Computed values

| Formula | Symmetry | Theory | Remark | Result |
|---|---|---|---|---|
| Heusler GaVNi2 | - | GGA-PBE | - | net moment per formula unit 0.00 μB |
| K2S2O7 | C2 | r²SCAN | - | total magnetic moment per formula unit 0.00 μB |
| Au5Ti2As2 | P-1 | r2SCAN+rVV10 | - | net magnetisation 0.00 μB per formula unit |
| delafossite CrAgO2 | - | r2SCAN+rVV10 | - | total spin moment per formula unit 0.00 μB |
| VBi2CoO6 | C2/c | PBE+U | another spin order may be lower | net magnetisation 4.0 μB per formula unit |
| Mn4CaO8 | Cm | r2SCAN+U | - | net moment per formula unit 14.00 μB |
| ScWC | F-43m | r²SCAN | the magnetic order is undecided | net magnetic moment 0.27 μB per formula unit |
| MgTi6TaN8 | Fm-3m | revTPSS | - | total spin moment 0.00 μB per formula unit |
| MnBa2SbO6 | R-3m | r2SCAN+U | - | net magnetic moment 0.00 μB/formula unit |
| AlFe6SbN2 | Fm-3m | GGA-PBE | another spin order may be lower | total magnetic moment per formula unit 10.78 μB |
| W2VNi3O12 | P2/c | r²SCAN | - | magnetic moment per formula unit 5.02 μB |
| IrCo5 | P4/mmm | r²SCAN | another spin order may be lower | total spin moment 10.05 μB/formula unit |
| DyTa7O19 | P-6c2 | r²SCAN | 4f moments left out | total magnetic moment 0.00 μB/formula unit |
| CoAlGe | P4/nmm | PBEsol+SOC | - | total magnetic moment 0.38 μB per formula unit |
| RhAlBeO4 | Pnma | HSE | - | total spin moment 0.00 μB per formula unit |
| Al4Fe5Ce | R-3m | GGA-PBE | - | magnetic moment 0.00 μB/formula unit |
| GaPtV6 | Pm-3 | r2SCAN+rVV10 | the magnetic order is undecided | total magnetic moment per formula unit 0.00 μB |
| Pb4AuRb3 | Pmmn | r²SCAN | - | net magnetisation 0.00 μB per formula unit |
| SrTe3 | Pm-3n | r2SCAN+rVV10 | the magnetic order is undecided | net magnetisation 0.00 μB per formula unit |
| Ti3MgN | Pm-3m | r²SCAN | - | magnetic moment 0.00 μB per formula unit |
| RbCeTe2 | R-3m | r2SCAN+rVV10 | - | magnetic moment 0.00 μB per formula unit |
| Ac2MgGeO6 | Fm-3m | r²SCAN | - | magnetic moment 0.00 μB per formula unit |
| Mn2CeBaO6 | P4/mmm | GGA-PBEsol | another spin order may be lower | total magnetic moment per formula unit 7.80 μB |
| Sn3Mg | Pm-3m | r²SCAN | - | total magnetic moment per formula unit 0.00 μB |